Q: What does r2SCAN+rVV10 with HSE06 band edges give for P63/mmc Cd(0001) on Pca21 HfO2(100) (remark: this method failed a lab check: a barrier's change between two metals on one substrate)?
A: The electron barrier is 1.11 eV and the hole barrier is 4.93 eV.

Task: estimate the r2SCAN meta-GGA result for Nb2 Ni3 Pt4 (space group C2/m, monoclinic).
Answer: formation energy -0.53 eV per atom

Q: What does r2SCAN meta-GGA give for ScZr3Mn8 (space group Cm)?
A: The electrons per atom (filled shells, Sc 3d) is 1.9, the band centre from the Fermi level (filled shells, Sc 3d) is -1.56 eV, the electrons per atom (filled shells, Zr 4d) is 3.3, the band centre from the Fermi level (filled shells, Zr 4d) is -1.70 eV, the electrons per atom (filled shells, Mn 3d) is 5.6 and the band centre from the Fermi level (filled shells, Mn 3d) is -2.85 eV.

Q: What does r2SCAN+rVV10 give for Am2Br5 (space group P21/m)?
A: The magnetic moment is 1.86 μB per atom.

Task: estimate the r2SCAN+rVV10 result for Ag1 Br8 Rb4 Tl3 (space group R-3m, rhombohedral).
Answer: energy above hull 53 meV/atom, cohesive energy 2.94 eV/atom, density 4.89 g/cm³ and formation energy with spin-orbit coupling -1.323 eV/atom

Q: What does r2SCAN meta-GGA give for Ge1 Hf2 Sb1 (space group P6<sub>3</sub>/mmc, hexagonal)?
A: The resistivity times mean free path along worst axis is 53.8 ×10⁻¹⁶ Ω m².

Task: estimate the r2SCAN with spin–orbit coupling result for conduction electrons in C<sub>6</sub>H<sub>6</sub>N<sub>4</sub>O<sub>3</sub>Pb (space group P-1, triclinic) (remark: The electrons are so heavy that they may hop rather than move in bands, which the calculation assumes).
Answer: Seebeck coefficient at 600 K (doping 1e+18 per cm³) -756 μV/K, Seebeck coefficient at 600 K (doping 1e+19 per cm³) -558 μV/K, Seebeck coefficient at 600 K (doping 1e+20 per cm³) -358 μV/K and Seebeck coefficient at 600 K (doping 1e+21 per cm³) -148 μV/K

Task: estimate the r2SCAN+rVV10 result for O4 Te1 Zn1 (space group P2/c, monoclinic).
Answer: volume 11.0 Å³ per atom

Task: estimate the r2SCAN meta-GGA result for Zn3N2 (space group Ia-3) (at 300 K).
Answer: cubic forces at classical thermal displacements percent of harmonic 21, four phonon percent of heat carrying phonons scattering 9 and tunnelling percent of conductivity 25

Task: estimate the vdW-DF2 result for delafossite PdCoO<sub>2</sub> (+1.2% biaxial strain in the (0001) plane).
Answer: density of states within about 0.2 eV of the Fermi level 0.247 states/eV per atom, mean Fermi velocity 3.659 10⁵ m/s, energy relative to the unstrained cell 3.211 meV/atom and mean in-plane stress, positive in tension 3.657 GPa

Task: estimate the r2SCAN meta-GGA result for Cd1 Mg1 Se3 Zn1 (space group R3m, rhombohedral) (on the lattice of MgCdZnS3).
Answer: theoretical band gap 2.05 eV

Q: What does r2SCAN meta-GGA give for Co3 Fe1 (space group Fm-3m, cubic)?
A: The reflectance (450 nm) is 50 %, the reflectance (550 nm) is 57 %, the reflectance (633 nm) is 55 % and the reflectance (650 nm) is 54 %.

Task: estimate the r2SCAN meta-GGA result for Sr2PtCuP2 (space group Amm2) (remark: doubtful).
Answer: density of states within about 0.4 eV of the Fermi level 0.252 states/eV per atom

Q: What does r2SCAN meta-GGA give for Fe1 Ru3 Si4 (space group Im-3m, cubic)?
A: The density is 8.188 g/cm³, the mean distance to the nearest neighbour is 2.495 Å, the lattice constant a is 5.761 Å, the mean distance from Fe to its 8 nearest neighbours is 2.495 Å and the mean distance from Ru to its 8 nearest neighbours is 2.495 Å.

Q: What does r2SCAN meta-GGA give for As1 Ba1 Ge1 Pd2 (space group I4/mmm, tetragonal)?
A: The field gradient Vzz (Ba) is -0.01 ×10²¹ V/m², the field gradient Vzz (Ge) is -10.1 ×10²¹ V/m², the field gradient's asymmetry (Ge) is 0.00, the quadrupole coupling size (Ge) is 47.9 MHz, the highest NQR line (Ge) is 7.98 MHz and the field gradient Vzz (As) is 11.5 ×10²¹ V/m².

Q: What does r2SCAN+U give for Rb2CoPdO4 (space group Amm2)?
A: The field gradient Vzz (Co) is 6.90 ×10²¹ V/m², the field gradient's asymmetry (Co) is 0.78, the quadrupole coupling size (Co) is 70.1 MHz and the highest NQR line (Co) is 14.0 MHz.

Task: estimate the EV93 result for Fe1 Mn2 Pd6 (space group Fmmm, orthorhombic) (remark: not the ground state).
Answer: magnetic moment 1.41 μB per atom

Task: estimate the r2SCAN+rVV10 with HSE06 band edges result for zinc selenide (110) (F-43m) contacted by platinum silicide (101) (Pnma) (remark: this method failed a lab check: a barrier's change between two metals on one substrate).
Answer: electron barrier 1.23 eV and hole barrier 1.11 eV

Task: estimate the r2SCAN+rVV10 result for the PZT 50/50 (100) (I4mm) [perovskite (110)]/strontium pyroniobate (010) (Cmc2<sub>1</sub>) interface.
Answer: shortest distance across 2.42 Å

Q: What does r2SCAN meta-GGA give for PdAlCr4S8 (space group I-4m2)?
A: The isochoric specific heat at 298 K is 0.509 J/(g K).

Q: What does r2SCAN meta-GGA give for Ru1 Sc1 Zr1 (space group C2/m, monoclinic)?
A: The interband ε2 (0.5 eV) is 62, the interband ε2 (0.75 eV) is 51, the interband ε2 (1 eV) is 41, the interband ε2 (1.25 eV) is 36, the interband ε2 (1.5 eV) is 26 and the interband ε2 (2 eV) is 20.

Q: What does HSE06 hybrid DFT give for Ra2EuTeO6 (space group Fm-3m)?
A: The theoretical least direct gap is 0.90 eV.

Task: estimate the r2SCAN meta-GGA result for ε-VO(PO4) (space group Cc) (at 600 K).
Answer: lattice thermal conductivity 2.9 W/(m K), isotopically pure lattice thermal conductivity 2.9 W/(m K), lattice thermal conductivity in 100 nm grains 2.5 W/(m K), lattice thermal diffusivity 0.95 mm²/s, isochoric heat capacity 3.05 MJ/(m³ K) and heat capacity weighted anharmonic linewidth percent of frequency 3.6

Task: estimate the r2SCAN+rVV10 result for the (001) surface of CsAuCl4 (space group C2/c) (ending in half a plane of Cs over Cl).
Answer: theoretical gap at face 2.00 eV

Q: What does GGA-PBEsol give for nickel-site arsenic in B2 NiMn (space group Pm-3m, cubic) (1 in 16)?
A: The density of states within about 0.4 eV of the Fermi level is 0.880 states/eV per atom, the spin polarisation near the Fermi level is -41.46 %, the net spin moment of the cell is 65.56 μB and the largest spin moment on one atom is 3.360 μB.

Task: estimate the HSE06 hybrid DFT result for the ordered InP<sub>0.6</sub>As<sub>0.4</sub> (11-20) surface (space group R-3m, rhombohedral) (5.8 Å film).
Answer: work function 4.61 eV

Q: What does r2SCAN shifted to the HSE06 gap with spin–orbit coupling give for Bi1 Na4 S8 Y3 (space group R-3m, rhombohedral)?
A: The refractive index at 589 nm (across c) is 2.62 and the refractive index at 589 nm (along c) is 2.41.

Q: What does r2SCAN+rVV10 give for NbAsSe3 (space group Pnma)?
A: The states at the Fermi level per eV per atom of its element (Nb 4d) is 1.20, the states at the Fermi level per eV per atom of its element (As 4s) is 0.009, the states at the Fermi level per eV per atom of its element (As 4p) is 0.079 and the states at the Fermi level per eV per atom of its element (Se 4p) is 0.11.

Task: estimate the r2SCAN meta-GGA result for Cu2 Ir1 O4 (space group P-1, triclinic).
Answer: magnetic moment 0.01 μB per atom

Q: What does r2SCAN meta-GGA give for Sc3N2 (space group R-3m) (remark: metallic, and in good metals electrons carry most of the heat)?
A: The bulk over shear modulus is 2.09, the longitudinal sound speed is 7.28 km/s, the transverse sound speed is 3.93 km/s, the mean sound speed is 4.39 km/s, the Debye temperature is 539 K and the minimum lattice thermal conductivity is 1.4 W/(m K).

Q: What does GGA-PBEsol give for the Fe1 Si1 Ta1 (100) surface (space group Pnma, orthorhombic) (9.2 Å film)?
A: The magnetic moment is 0.14 μB per atom.

Q: What does r2SCAN meta-GGA give for Ag1 Ga1 Mg2 S4 (space group I-42m, tetragonal) (at 600 K)?
A: The median free path (heat carriers) is 15 nm, the median speed (heat carriers) is 2.2 km/s and the median lifetime (heat carriers) is 6.4 ps.